{"compound": "Ti2Ir2BiSb", "space_group": "Pm", "method": "r²SCAN", "energy offset between the first and second valence bands [eV]": 0.00}
{"compound": "VSbO5", "space_group": "C2/c", "system": "(11-1) surface, ending in half a plane of Sb over O, from the bulk band edges", "method": "r²SCAN", "surface electron affinity (EA) [eV]": 5.0}
{"compound": "ZrIn2", "space_group": "I41/amd", "method": "r²SCAN", "a-axis plasma energy [eV]": 3.7, "c-axis plasma frequency [eV]": 3.2}
{"compound": "CsNaAl2Cl8", "space_group": "R-3", "method": "r²SCAN+rVV10", "formation energy relative to the convex hull [meV atom⁻¹]": 0.0, "E_coh [eV atom⁻¹]": 3.73, "density [g/cm³]": 2.49}
{"compound": "(010)-oriented Cd7Zn2(OH)Se2S6Cl surface", "space_group": "Cmc2_1", "method": "r²SCAN+rVV10", "CBM depth below vacuum (semi-local functional) [eV]": 5.56, "surface semi-local DFT ionization potential (IP) [eV]": 6.88}
{"compound": "CsRbCd2P2", "space_group": "P4mm", "system": "-1.6% biaxial strain in the (001) plane", "method": "r²SCAN", "strain energy per atom [meV atom⁻¹]": 2.927, "⟨σ∥⟩ (tension positive) [GPa]": -1.043}
{"compound": "lithium niobate-type magnesium titanate", "system": "Ce_Ti, site fraction 1/14", "lab value": "undoped MgTiO3 (R-3): band gap 3.7 eV (298 K)", "method": "HSE", "computed max. energy gap near EF [eV]": 4.453, "computed electronic gap between occupied and empty levels [eV]": 4.453}
{"compound": "Ti7Ta5Pd16", "space_group": "P4mm", "method": "r²SCAN", "average volume per atom [A^3/atom]": 16}
{"compound": "Bi2NiAlO6", "space_group": "R3", "method": "r²SCAN+U", "bulk modulus [GPa]": 131}
{"compound": "BaSr2Au", "space_group": "Cmcm", "method": "r²SCAN+rVV10", "⟨V_Bader⟩(Ba) [Å^3]": 42.6, "⟨V_Bader⟩(Sr) [Å^3]": 37.2, "⟨V_Bader⟩(Au) [Å^3]": 53.7}
{"compound": "LiLa4CuO8", "space_group": "Cmmm", "system": "p-type carriers", "method": "r²SCAN + SOC", "remark": "The undoped crystal's own electrons and holes change the coefficient by 10 μV/K or more up to 10¹⁹ per cm³ at 900 K, and the second set's often at heavier doping and lower temperature too. Those values hang on the gap, and on giving electrons and holes the same relaxation time. r2SCAN usually makes a gap too narrow. HSE06 gives these bands a gap of 2.64 eV", "max. power factor/τ (T = 300 K) [×10¹⁰ W/(m K² s)]": 13, "max. power factor/τ (T = 600 K) [×10¹⁰ W/(m K² s)]": 19, "max. power factor/τ (T = 900 K) [×10¹⁰ W/(m K² s)]": 19}
{"compound": "CoAl3", "space_group": "C2/m", "method": "r²SCAN", "unscreened plasma energy of the conduction electrons [eV]": 3.23, "minimum unscreened ħω_p over polarizations [eV]": 1.91, "lowest plasmon excitation energy [eV]": 17.77, "solar absorptivity of the opaque material [%]": 50, "visible transmittance T_vis at a film thickness of 10 nm [%]": 20, "hyperbolic window width [eV]": 0.00}
{"compound": "wurtzite CdS", "space_group": "P63mc", "system": "+2% uniaxial strain along [11-20], other dimensions held", "lab value": "unstrained CdS (P63mc): band gap 2.42 eV (bulk)", "method": "TASK", "computed bandgap [eV]": 2.7}
{"compound": "Sr3Y2Sb4", "space_group": "P1", "method": "r²SCAN+rVV10", "net magnetization [μB/atom]": 0.0}
{"compound": "BiScTeO6", "space_group": "P-31c", "method": "r²SCAN", "Vzz(Bi) [×10²¹ V/m²]": -5.67, "bismuth electric field gradient (EFG) asymmetry parameter": 0.00, "size of the Bi NMR quadrupolar coupling CQ [MHz]": 57.9, "highest nuclear quadrupole resonance frequency of bismuth [MHz]": 9.65, "Vzz(Sc) [×10²¹ V/m²]": 3.16, "scandium electric field gradient (EFG) asymmetry parameter": 0.00}
{"compound": "Sc12AgAl3", "space_group": "P4/mmm", "method": "r²SCAN", "T_MFA [K]": 349, "θCW [K]": 337, "spin wave (SW) bandwidth WSW [meV]": 660}
{"compound": "Ba3AlP3", "space_group": "Cmce", "system": "at 600 K", "method": "r²SCAN+rVV10", "κ_lat [W/m·K]": 0.84, "monoisotopic lattice thermal conductivity [W/m·K]": 0.84, "lattice thermal conductivity of a polycrystal with 100 nm grains [W/m·K]": 0.69, "lattice component of thermal diffusivity [mm²/s]": 0.63, "volumetric specific heat at constant volume [MJ/(m³ K)]": 1.34, "Cv-weighted anharmonic phonon linewidth as % of frequency": 5.7}
{"compound": "Hf2Nb3Ga4", "space_group": "P2_1/c", "method": "r²SCAN", "NN Ga–Ga separation [Å]": 2.50, "Nb–Ga nearest-neighbor distance [Å]": 2.59, "Hf–Ga nearest-neighbor distance [Å]": 2.74}
{"compound": "BiV3O9", "space_group": "C222_1", "method": "r²SCAN + SOC", "spin splitting of the valence band [meV]": 7, "VB spin-splitting coefficient α [eV Å]": 0.06, "conduction band spin-splitting energy [meV]": 8, "SOC-induced spin-splitting parameter α (conduction band) [eV Å]": 0.12}
{"compound": "Y2CN2O2", "space_group": "P-3m1", "system": "under +4.5% shear between [11-20] and [1-100]", "method": "r²SCAN", "lowest optical phonon frequency at Γ (imaginary shown as negative) [cm^-1]": 119.8, "mean clamped-ion dielectric constant": 3.801, "long-wavelength index of refraction (isotropic average)": 1.950}
{"compound": "(101)-oriented Ti3WNi2 surface", "space_group": "P4/mmm", "system": "t_film = 11.7 Å", "method": "r²SCAN+rVV10", "work function φ [eV]": 4.2}
{"compound": "Y6MoO12", "space_group": "R-3", "system": "conduction-band electrons", "method": "HSE06 + SOC", "remark": "The electrons are so heavy that they may hop rather than move in bands, which the calculation assumes", "Seebeck coefficient at 600 K and a carrier concentration of 1e+18 cm⁻³ [μV K⁻¹]": -774, "Seebeck coefficient at 600 K and a carrier concentration of 1e+19 cm⁻³ [μV K⁻¹]": -576, "Seebeck coefficient at 600 K and a carrier concentration of 1e+20 cm⁻³ [μV K⁻¹]": -377, "Seebeck coefficient at 600 K and a carrier concentration of 1e+21 cm⁻³ [μV K⁻¹]": -174}
{"compound": "LiRuGe", "space_group": "Cmcm", "method": "r²SCAN+DMFT at 600 K with a fixed double counting", "magnetic-ion contribution to the states at the poorer edge of the DMFT gap (0 if there is no gap or a wide band sets it) [%]": 0.00}
{"compound": "C8H9NO3", "space_group": "P-1", "method": "r²SCAN+rVV10 shifted to the HSE06 gap", "long-wavelength index of refraction": 1.79, "ε_inf": 3.20, "n(589 nm)": 1.86, "long-wavelength refractive-index anisotropy": 0.451, "refractive-index anisotropy at 589 nm": 0.573, "Abbe number (νd)": 12}
{"compound": "LaYZr2O7", "space_group": "Imma", "method": "r²SCAN", "C44 [GPa]": 90.8, "C55 [GPa]": 92.0, "C66 [GPa]": 94.5}
{"compound": "cubic LaP(100)/α-BaCu2Se2(100)", "method": "r²SCAN+rVV10", "work of separation per unit area [J m⁻²]": 1.40, "shortest interatomic distance across the interface [Å]": 2.16, "potential step due to the interface dipole [eV]": -0.76}
{"compound": "Co6O5F7", "space_group": "P1", "method": "r²SCAN+U", "C11 [GPa]": 222, "C12 [GPa]": 130, "C13 [GPa]": 115, "C22 [GPa]": 209, "C23 [GPa]": 91.1, "C33 [GPa]": 251}
{"compound": "Zr3Nb2Ga3", "space_group": "P6_3/mcm", "method": "r²SCAN", "remark": "metallic, and in good metals electrons carry most of the heat", "ratio of bulk to shear moduli (K/G)": 1.69, "speed of longitudinal sound waves [km s⁻¹]": 5.76, "vt [km s⁻¹]": 3.32, "vm [km s⁻¹]": 3.68, "Debye temp. [K]": 412, "minimum lattice thermal conductivity [W/m·K]": 0.97}
{"compound": "Tl2MgCl4", "space_group": "Cmce", "method": "r²SCAN", "density [g/cm³]": 4.87, "E_hull (compound itself excluded from the hull) [meV atom⁻¹]": 8, "E_coh [eV atom⁻¹]": 3.19}
{"compound": "SrLaPd4Sn2", "space_group": "P-6m2", "method": "r²SCAN", "C11 [GPa]": 141, "C12 [GPa]": 66.1, "C13 [GPa]": 37.5, "C33 [GPa]": 69.7, "C44 [GPa]": 22.0}
{"compound": "La4Pd2In5", "space_group": "P2/m", "method": "r²SCAN", "σ_abs/V for a small spherical nanoparticle in water at λ = 400–700 nm [μm²/μm³]": 20, "σ_abs/V for a small spherical nanoparticle in water at λ = 700–1350 nm [μm²/μm³]": 5.7}
{"compound": "Ba4AgInI2", "space_group": "P2/m", "method": "r²SCAN+rVV10", "saturation magnetic polarisation Js [T]": 0.021, "spin polarisation P(EF) [%]": 44}